Simulation summary

compound & space group & functional & result \\
\hline
tetragonal TiVGe & I4/mmm & DFT-r2SCAN & bare conduction-electron plasma energy E$_p$ 3.40 eV; smallest principal value of unscreened ħω_p 2.67 eV; lowest volume plasmon energy E$_p$ 18.76 eV; −ε′/ε″ (633 nm) 0.03; solar absorptance of an opaque sample 43 %; daylight transmission at 10 nm thickness 22 % \\
orthorhombic Na$_2$BaSi$_4$ & Ima2 & DFT-r2SCAN & G-modulus 16.4 GPa; E 41.2 GPa; ν 0.26; calculated density 2.67 g/cm³; incompressibility K 28.5 GPa; universal anisotropy index A^U 0.16 \\